Calculated properties

r2SCAN predicts that rhombohedral HgMgS2 (space group R3m) has a mean vibrational wavenumber of the Mg sublattice of 249 cm⁻¹, a mean vibrational wavenumber of the Hg sublattice of 57 cm⁻¹ and a mean vibrational wavenumber of the S sublattice of 237 cm⁻¹.
r2SCAN predicts that hexagonal CdCaGe (space group P-62m) has a mean vibrational wavenumber of the Ca sublattice of 168 cm⁻¹, a mean vibrational wavenumber of the Cd sublattice of 92 cm⁻¹ and a mean vibrational wavenumber of the Ge sublattice of 139 cm⁻¹.
r²SCAN+rVV10 gives monoclinic HgCsAsS3 (space group P21/c) a mean vibrational wavenumber of the Cs sublattice of 51 cm⁻¹, a mean vibrational wavenumber of the Hg sublattice of 61 cm⁻¹, a mean vibrational wavenumber of the As sublattice of 175 cm⁻¹ and a mean vibrational wavenumber of the S sublattice of 218 cm⁻¹.
r2SCAN gives orthorhombic CsP4N7 (space group Pnma) a mean vibrational wavenumber of the Cs sublattice of 93 cm⁻¹, a mean vibrational wavenumber of the P sublattice of 578 cm⁻¹ and a mean vibrational wavenumber of the N sublattice of 657 cm⁻¹.
r2SCAN gives trigonal TiCaTeO6 (space group P312) a mean vibrational wavenumber of the Ca sublattice of 194 cm⁻¹, a mean vibrational wavenumber of the Ti sublattice of 311 cm⁻¹, a mean vibrational wavenumber of the Te sublattice of 248 cm⁻¹ and a mean vibrational wavenumber of the O sublattice of 461 cm⁻¹.
r²SCAN+rVV10 gives orthorhombic GeTe2F12 (space group Pnnm) a mean vibrational wavenumber of the Ge sublattice of 315 cm⁻¹, a mean vibrational wavenumber of the Te sublattice of 178 cm⁻¹ and a mean vibrational wavenumber of the F sublattice of 317 cm⁻¹.
r2SCAN predicts that Cr4GeSe8 (space group F-43m) has a mean vibrational wavenumber of the Cr sublattice of 218 cm⁻¹, a mean vibrational wavenumber of the Ge sublattice of 179 cm⁻¹ and a mean vibrational wavenumber of the Se sublattice of 150 cm⁻¹.
r2SCAN gives tetragonal PtRuZr2Sb2 (space group I-42d) a mean vibrational wavenumber of the Zr sublattice of 182 cm⁻¹, a mean vibrational wavenumber of the Ru sublattice of 181 cm⁻¹, a mean vibrational wavenumber of the Pt sublattice of 116 cm⁻¹ and a mean vibrational wavenumber of the Sb sublattice of 150 cm⁻¹.
r²SCAN+U gives Ba2CoWO6 (space group Fm-3m) a mean vibrational wavenumber of the Ba sublattice of 111 cm⁻¹, a mean vibrational wavenumber of the Co sublattice of 192 cm⁻¹, a mean vibrational wavenumber of the W sublattice of 196 cm⁻¹ and a mean vibrational wavenumber of the O sublattice of 407 cm⁻¹.
r2SCAN gives monoclinic ZrSc3O6 (space group P21/m) a mean vibrational wavenumber of the Sc sublattice of 284 cm⁻¹, a mean vibrational wavenumber of the Zr sublattice of 197 cm⁻¹ and a mean vibrational wavenumber of the O sublattice of 432 cm⁻¹.
r2SCAN predicts that tetragonal Au2Mn (space group I4/mmm) has a mean vibrational wavenumber of the Mn sublattice of 169 cm⁻¹ and a mean vibrational wavenumber of the Au sublattice of 87 cm⁻¹.
r2SCAN gives tetragonal Ru2CaAs2 (space group I4/mmm) a mean vibrational wavenumber of the Ca sublattice of 146 cm⁻¹, a mean vibrational wavenumber of the Ru sublattice of 180 cm⁻¹ and a mean vibrational wavenumber of the As sublattice of 202 cm⁻¹.
r2SCAN gives triclinic MoGdO4Br (space group P-1) a mean vibrational wavenumber of the Gd sublattice of 121 cm⁻¹, a mean vibrational wavenumber of the Mo sublattice of 298 cm⁻¹, a mean vibrational wavenumber of the O sublattice of 426 cm⁻¹ and a mean vibrational wavenumber of the Br sublattice of 99 cm⁻¹.
r2SCAN gives hexagonal La2Si3O9 (space group P63/m) a mean vibrational wavenumber of the La sublattice of 130 cm⁻¹, a mean vibrational wavenumber of the Si sublattice of 591 cm⁻¹ and a mean vibrational wavenumber of the O sublattice of 482 cm⁻¹.
r2SCAN gives orthorhombic ZnZr3N (space group Cmcm) a mean vibrational wavenumber of the Zr sublattice of 174 cm⁻¹, a mean vibrational wavenumber of the Zn sublattice of 153 cm⁻¹ and a mean vibrational wavenumber of the N sublattice of 469 cm⁻¹.
r2SCAN predicts that monoclinic Ag3PO4 (silver phosphate) (space group C2/c) has a mean vibrational wavenumber of the Ag sublattice of 94 cm⁻¹, a mean vibrational wavenumber of the P sublattice of 599 cm⁻¹ and a mean vibrational wavenumber of the O sublattice of 472 cm⁻¹.
r²SCAN+U predicts that Cu2NiMn3O8 (space group R-3m) has a first moment of the normalized phonon density of states of 353 cm⁻¹, a Debye temperature from the mean lattice vibrational frequency of 677 K, a width of the largest phonon bandgap of 0 cm⁻¹, a vibrational zero-point energy of 65.7 meV atom⁻¹ and a specific heat at constant volume at 298 K of 0.564 J/(g K).
r²SCAN+U predicts that orthorhombic Ti2MgO4 (space group Imma) has a mean vibrational wavenumber of the Mg sublattice of 332 cm⁻¹, a mean vibrational wavenumber of the Ti sublattice of 277 cm⁻¹ and a mean vibrational wavenumber of the O sublattice of 430 cm⁻¹.
r2SCAN gives Mg6Sn2Si (space group Immm) a mean vibrational wavenumber of the Mg sublattice of 202 cm⁻¹, a mean vibrational wavenumber of the Sn sublattice of 112 cm⁻¹ and a mean vibrational wavenumber of the Si sublattice of 234 cm⁻¹.
r2SCAN gives monoclinic Al2SrGeO6 (space group C2/c) a mean vibrational wavenumber of the Sr sublattice of 123 cm⁻¹, a mean vibrational wavenumber of the Al sublattice of 482 cm⁻¹, a mean vibrational wavenumber of the Ge sublattice of 303 cm⁻¹ and a mean vibrational wavenumber of the O sublattice of 477 cm⁻¹.
r²SCAN+rVV10 predicts that cubic AgBa2As (space group Fm-3m) has a mean vibrational wavenumber of the Ba sublattice of 73 cm⁻¹, a mean vibrational wavenumber of the Ag sublattice of 61 cm⁻¹ and a mean vibrational wavenumber of the As sublattice of 101 cm⁻¹.